Computed values

Compound; Space group; Method; Result
CaScPt2; P4/mmm; PBEsol+SOC; "electron-phonon coupling parameter λ_ep 0.26; proportion of the total e-ph coupling strength λ carried by the three lowest-lying branches 49 %; T_c 0.00 K; T_c^aniso 0.00 K; renormalized Sommerfeld coefficient γ_0(1 + λ_ep) 5.9 mJ/(K² mol of formula units); N_↑(E_F) + N_↓(E_F) 0.50 per eV per atom"
Li2TiTaIr2Ga2; P-4m2; r²SCAN; "optical absorption per unit volume of a small spherical particle in water between 400 and 700 nm 7.4 μm²/μm³; optical absorption per unit volume of a small spherical particle in water between 700 and 1350 nm 0.97 μm²/μm³"